crystal  symmetry  method  volume [Å³ per atom]
ScNiB  Pnma  r²SCAN  12.0